When triclinic potassium gadolinium double molybdate is calculated with r²SCAN and HSE06, the highest polar longitudinal frequency is 980 cm-1.